When Y3Rh2Si4 in C2/m, #12 is calculated with r2SCAN, the plasma frequency ω_p is 2.79 eV, the Fermi velocity v_F (rms) is 3.44 ×10⁵ m/s, the figure of merit ρ_0λ is 23.7 ×10⁻¹⁶ Ω m², the minimum unscreened plasma frequency is 2.14 eV, the largest principal value of ω_p is 3.10 eV and the resistivity–mean free path product along the best axis is 19.9 ×10⁻¹⁶ Ω m².

When CaLaAu2Sb2 in P63/mmc, #194 is calculated with r2SCAN+rVV10, the plasma frequency ω_p is 2.43 eV, the Fermi velocity v_F (rms) is 4.21 ×10⁵ m/s, the figure of merit ρ_0λ is 38.1 ×10⁻¹⁶ Ω m², the minimum unscreened plasma frequency is 2.23 eV, the largest principal value of ω_p is 2.52 eV and the resistivity–mean free path product along the best axis is 35.4 ×10⁻¹⁶ Ω m².

When Ta6Cr5Mn in Immm, #71 is calculated with r2SCAN, the plasma frequency ω_p is 5.62 eV, the Fermi velocity v_F (rms) is 5.04 ×10⁵ m/s, the figure of merit ρ_0λ is 8.52 ×10⁻¹⁶ Ω m², the minimum unscreened plasma frequency is 5.30 eV, the largest principal value of ω_p is 6.07 eV and the resistivity–mean free path product along the best axis is 7.13 ×10⁻¹⁶ Ω m².

When LaYPTe in R3m is calculated with r2SCAN+rVV10, the plasma frequency ω_p is 2.85 eV, the Fermi velocity v_F (rms) is 3.91 ×10⁵ m/s, the figure of merit ρ_0λ is 25.2 ×10⁻¹⁶ Ω m², the minimum unscreened plasma frequency is 0.99 eV, the largest principal value of ω_p is 3.42 eV and the resistivity–mean free path product along the best axis is 17.9 ×10⁻¹⁶ Ω m².

We ran r2SCAN on Ti2N2S in P63/mmc and found that its plasma frequency ω_p is 0.54 eV, its Fermi velocity v_F (rms) is 2.37 ×10⁵ m/s, its figure of merit ρ_0λ is 433 ×10⁻¹⁶ Ω m², its minimum unscreened plasma frequency is 0.49 eV, its largest principal value of ω_p is 0.56 eV and its resistivity–mean free path product along the best axis is 392 ×10⁻¹⁶ Ω m².

When Sc3Rh5Pd2P2 in I4/mmm, #139 is calculated with r2SCAN, the plasma frequency ω_p is 3.55 eV, the Fermi velocity v_F (rms) is 3.72 ×10⁵ m/s, the figure of merit ρ_0λ is 16.2 ×10⁻¹⁶ Ω m², the minimum unscreened plasma frequency is 3.01 eV, the largest principal value of ω_p is 3.79 eV and the resistivity–mean free path product along the best axis is 13.7 ×10⁻¹⁶ Ω m².

We ran r2SCAN on LaRh2Zn2 in I4/mmm, #139 and found that its plasma frequency ω_p is 4.09 eV, its Fermi velocity v_F (rms) is 5.73 ×10⁵ m/s, its figure of merit ρ_0λ is 17.7 ×10⁻¹⁶ Ω m², its minimum unscreened plasma frequency is 3.64 eV, its largest principal value of ω_p is 4.87 eV and its resistivity–mean free path product along the best axis is 13.2 ×10⁻¹⁶ Ω m².

When La3Cu4 in Cmcm, #63 is calculated with r2SCAN, the plasma frequency ω_p is 2.85 eV, the Fermi velocity v_F (rms) is 2.91 ×10⁵ m/s, the figure of merit ρ_0λ is 18.7 ×10⁻¹⁶ Ω m², the minimum unscreened plasma frequency is 2.79 eV, the largest principal value of ω_p is 2.94 eV and the resistivity–mean free path product along the best axis is 17.9 ×10⁻¹⁶ Ω m².

When MgRh2B in Pmma, #51 is calculated with r2SCAN, the plasma frequency ω_p is 5.18 eV, the Fermi velocity v_F (rms) is 6.66 ×10⁵ m/s, the figure of merit ρ_0λ is 12.6 ×10⁻¹⁶ Ω m², the minimum unscreened plasma frequency is 4.48 eV, the largest principal value of ω_p is 6.06 eV and the resistivity–mean free path product along the best axis is 9.30 ×10⁻¹⁶ Ω m².

When Ni13Ga9 in C2/m is calculated with r2SCAN, the plasma frequency ω_p is 3.02 eV, the Fermi velocity v_F (rms) is 2.99 ×10⁵ m/s, the figure of merit ρ_0λ is 17.5 ×10⁻¹⁶ Ω m², the minimum unscreened plasma frequency is 2.31 eV, the largest principal value of ω_p is 3.52 eV and the resistivity–mean free path product along the best axis is 13.2 ×10⁻¹⁶ Ω m².

When Sr2MnPt4Sn3 in P-4m2, #115 is calculated with r2SCAN, the plasma frequency ω_p is 3.17 eV, the Fermi velocity v_F (rms) is 4.48 ×10⁵ m/s, the figure of merit ρ_0λ is 23.8 ×10⁻¹⁶ Ω m², the minimum unscreened plasma frequency is 1.37 eV, the largest principal value of ω_p is 3.76 eV and the resistivity–mean free path product along the best axis is 17.4 ×10⁻¹⁶ Ω m².

We ran r2SCAN on PdAu5Zn6 in Immm, #71 and found that its plasma frequency ω_p is 8.36 eV, its Fermi velocity v_F (rms) is 12.8 ×10⁵ m/s, its figure of merit ρ_0λ is 9.26 ×10⁻¹⁶ Ω m², its minimum unscreened plasma frequency is 7.92 eV, its largest principal value of ω_p is 8.63 eV and its resistivity–mean free path product along the best axis is 8.74 ×10⁻¹⁶ Ω m².

We ran r2SCAN on Cr2FeRhN in Pmm2, #25 and found that its plasma frequency ω_p is 2.97 eV, its Fermi velocity v_F (rms) is 2.52 ×10⁵ m/s, its figure of merit ρ_0λ is 15.5 ×10⁻¹⁶ Ω m², its minimum unscreened plasma frequency is 2.35 eV, its largest principal value of ω_p is 3.31 eV and its resistivity–mean free path product along the best axis is 11.1 ×10⁻¹⁶ Ω m².

We ran r2SCAN on Ba2Pd6SiB in R-3m and found that its plasma frequency ω_p is 2.76 eV, its Fermi velocity v_F (rms) is 3.31 ×10⁵ m/s, its figure of merit ρ_0λ is 24.2 ×10⁻¹⁶ Ω m², its minimum unscreened plasma frequency is 2.20 eV, its largest principal value of ω_p is 3.01 eV and its resistivity–mean free path product along the best axis is 20.2 ×10⁻¹⁶ Ω m².

We ran r2SCAN on CoIr3 in P-6m2, #187 and found that its plasma frequency ω_p is 5.99 eV, its Fermi velocity v_F (rms) is 4.62 ×10⁵ m/s, its figure of merit ρ_0λ is 7.25 ×10⁻¹⁶ Ω m², its minimum unscreened plasma frequency is 3.34 eV, its largest principal value of ω_p is 6.95 eV and its resistivity–mean free path product along the best axis is 5.63 ×10⁻¹⁶ Ω m².

When Sc4SnSe3 in I4/mmm, #139 is calculated with r2SCAN, the plasma frequency ω_p is 4.08 eV, the Fermi velocity v_F (rms) is 5.64 ×10⁵ m/s, the figure of merit ρ_0λ is 17.0 ×10⁻¹⁶ Ω m², the minimum unscreened plasma frequency is 3.95 eV, the largest principal value of ω_p is 4.15 eV and the resistivity–mean free path product along the best axis is 16.8 ×10⁻¹⁶ Ω m².